First-principles data

Compound  Space group  Method  Onset of direct absorption at 1 per μm [eV]  Theoretical onset above band gap [eV]  Onset of direct absorption at 10 per μm [eV]  Direct absorption at 589 nm [per μm]  Efficiency of an ideal solar cell 0.5 μm thick by direct absorption [%]
Bi<sub>4</sub>V<sub>2</sub>O<sub>11</sub>  P1  r2SCAN shifted to the HSE06 gap  4.14  0.05  4.35  0.00  0.0
LiGdCu2F8  I222  r2SCAN shifted to the HSE06 gap  5.32  0.14  7.55  0.00  0.0
PbC2O4·2H2O  Pnma  r2SCAN+rVV10 shifted to the HSE06 gap  4.46  0.14  5.88  0.00  0.0
AcScO<sub>3</sub>  Imma  r2SCAN shifted to the HSE06 gap  6.00  0.28  6.30  0.00  0.0
Ba3ZnGe2O8  P-3m1  r2SCAN shifted to the HSE06 gap  5.32  0.17  5.94  0.00  0.0
Li4CoRuO6  C2  r2SCAN+U shifted to the HSE06 gap  2.82  0.06  2.96  0.00  6.5
RbHf2(PO4)3  R-3c  r2SCAN shifted to the HSE06 gap  7.25  0.18  7.37  0.00  0.0
TlYCrCl<sub>6</sub>  C2  r2SCAN+U+rVV10 shifted to the HSE06 gap  3.34  0.05  5.96  0.00  0.8